formula; symmetry; theory; short-wavelength limit of anomalous group-velocity dispersion in a waveguide [nm]
O5Ta2; C2; MPB, on r2SCAN with the gap of HSE06; 551